Calculated properties

tetragonal ZnCdSe₂ [P-4m2, no. 115] was studied in r2SCAN+rVV10 shifted to the HSE06 gap, where its computed E_onset − Eg equals 0.04 eV, its lowest photon energy with direct absorption coefficient α_dir ≥ 10 μm⁻¹ equals 3.23 eV, its direct absorption coefficient at 589 nm equals 3.2 per μm and its ideal solar cell efficiency η (thickness L = 0.5 μm, direct absorption) equals 24.1 %. monoclinic WCl₅ [C2/m, no. 12] was studied in r2SCAN+U+rVV10 shifted to the HSE06 gap, where its computed E_onset − Eg equals 0.18 eV, its lowest photon energy with direct absorption coefficient α_dir ≥ 10 μm⁻¹ equals 2.71 eV, its direct absorption coefficient at 589 nm equals 0.86 per μm and its ideal solar cell efficiency η (thickness L = 0.5 μm, direct absorption) equals 21.9 %.